{"formula": "orthorhombic Ga3Al2P3Sb2", "sg": "Imm2", "case": "-3% biaxial strain in the (001) plane", "xc": "PBEsol", "volume [Å³/atom]": 22.5}